Simulation summary

MgN$_3$O$_9$ [Cc] was studied in r2SCAN, where its DOS at the Fermi level equals 0.45 per eV per atom.

Within r2SCAN, AlIn$_3$P$_4$ [P$\bar{4}$3m] is found to have a hole Fröhlich coupling constant of 0.40 and a Fröhlich coupling constant α$_e$ of 0.18.

Within r2SCAN, magnetite (Fe$_3$O$_4$) [Fd$\bar{3}$m] is found to have a d$_{NN}$(Fe–O) of 1.88 Å.

Within r2SCAN + spin-orbit coupling, Ca3As2P [P-62m] (remark: The undoped crystal's own electrons and holes change the coefficient by 10 μV/K or more up to 10¹⁹ per cm³ at 300 K, up to 10²⁰ at 600 K and up to 10²⁰ at 900 K, and the second set's often at heavier doping and lower temperature too. Those values, of which some even have their sign reversed, hang on the gap, and on giving electrons and holes the same relaxation time. r2SCAN usually makes a gap too narrow. HSE06 gives these bands a gap of 0.37 eV) is found to have an undoped electrical conductivity over relaxation time along the a axis at room temperature of 0.12 ×10¹⁸ per Ω m s, an undoped electrical conductivity over relaxation time along the a axis at 600 K of 0.74 ×10¹⁸ per Ω m s, an undoped electrical conductivity over relaxation time along the a axis at 900 K of 1.8 ×10¹⁸ per Ω m s, an intrinsic electrical conductivity in the c direction divided by the relaxation time at room temperature of 1.1 ×10¹⁸ per Ω m s, an intrinsic electrical conductivity in the c direction divided by the relaxation time at 600 K of 7.3 ×10¹⁸ per Ω m s and an intrinsic electrical conductivity in the c direction divided by the relaxation time at 900 K of 18 ×10¹⁸ per Ω m s.

C2H8B2F6LiNO [#63] was studied in r2SCAN+rVV10 and r2SCAN, where its α$_e$ equals 3.16, its polaronic binding energy of a conduction electron equals 224 meV, its polaronic electron mass equals 2.1 m_0, its valence-band Fröhlich constant equals 6.93 and its averaged LO-phonon energy E$_{LO}$ equals 68 meV.

Within LDA, a neutral La vacancy in CaLaSe2 [P4/mmm] (32-atom cell, from the pure elements) is found to have a defect formation enthalpy ΔH$_f$ of 2.51 eV.

SeZn [Fm$\bar{3}$m] was studied in r2SCAN, where its lowest principal plasma energy equals 2.37 eV, its principal plasma energy ratio ħω_p,mid/ħω_p,max equals 1, its flat-surface solar absorptance equals 70 %, its daylight transmittance at a film thickness of 10 nm equals 60 %, its localized surface plasmon resonance quality factor −ε$_1$/ε$_2$ at 633 nm equals 0.00 and its reflectance R at λ = 633 nm equals 31 %.

SnTeZr [P4/nmm] was studied in r2SCAN, where its dω/dP of the highest-frequency phonon equals 4.0 cm-1/GPa, its mode Grüneisen parameter of the highest-frequency phonon equals 1.67, its minimum mode Grüneisen parameter γ$_{min}$ (ω ≥ 50 cm-1) equals 1.2 and its elastic bulk modulus equals 88 GPa.

Within r2SCAN, BaH$_8$Mo$_2$ [Cm] is found to have a d$_{NN}$(Mo–H) of 1.76 Å, a shortest H–H distance of 1.80 Å and a d$_{NN}$(Ba–H) of 2.68 Å.

LiPZn [F$\bar{4}$3m] was studied in r2SCAN, where its wavenumber of the most intense Raman band equals 377 cm⁻¹, its Raman peak area percent (strongest line) equals 70, its Raman efficiency (strongest line) equals 660 ×10⁻⁹ per cm per sr, its Raman efficiency summed over all modes equals 950 ×10⁻⁹ per cm per sr and its Tr(ε$_∞$)/3 equals 8.75.

A neutral W monovacancy (V$_\text{W}$) in NiTi$_2$W [P4/mmm] (supercell size: 32 atoms) was studied in optB88-vdW, where its DOS within ~0.4 eV of E$_F$ equals 0.996 states/eV per atom.

Within r2SCAN, Ca2LaCu9 [R-3m] is found to have a Ca 3d projected DOS at the Fermi level (states/eV per Ca atom) of 0.59, a La 5d projected DOS at the Fermi level (states/eV per La atom) of 1.35, a La 4f projected DOS at the Fermi level (states/eV per La atom) of 0.10 and a Cu 3d projected DOS at the Fermi level (states/eV per Cu atom) of 0.12.